MgSc2Au (P4/mmm), neutral point defect V_Sc, 32 atoms/cell | r2SCAN+D3(BJ) | DOS near E_F (about ±0.4 eV): 0.623 states/eV per atom
V2W3O12 (Pbcn) | DFT-PBEsol | DOS near E_F (about ±0.4 eV): 0.334 states/eV per atom | spin polarization P close to the Fermi level: 97.71 % | Hill-averaged shear modulus G_H: 33.70 GPa | E_VRH: 86.07 GPa | largest on-site spin moment: 1.405 μB | Poisson's ratio (Voigt–Reuss–Hill average): 0.277
Hf2ZrSeTe5 (P3m1), point defect Y_Hf (next to 3 Se and 3 Te), Y doping level: 12.5% | HSE06+D3(BJ) | DOS near E_F (about ±0.4 eV): 0.153 states/eV per atom
Ca2NbO3 (Immm), in the Ca2VO3 lattice | DFT-r2SCAN (remark: doubtful: a missing or small moment may come from starting with too little spin, or none) | DOS near E_F (about ±0.4 eV): 0.470 states/eV per atom
ordered TiTa0.5Nb0.5C2 (Pmmm) | mBEEF | DOS near E_F (about ±0.4 eV): 0.265 states/eV per atom
ordered Ba0.5Ca0.5Pd2Zn2 (Cmmm) | HSEsol | DOS near E_F (about ±0.4 eV): 0.289 states/eV per atom
ordered Hf0.5Zr0.5Ag (P4mm), point defect Nb_Zr, Nb doping level: 25% | WC | DOS near E_F (about ±0.4 eV): 0.551 states/eV per atom
Sr2Au2BiSb (P-4m2) | DFT (LDA) | DOS near E_F (about ±0.4 eV): 0.121 states/eV per atom